Calculated properties

compound, space group, method, states at the Fermi level [per eV per atom]
La5PtZn4, P4/mmm, r²SCAN, 0.79
N2Sc7Sn3, I4/mmm, r²SCAN, 0.52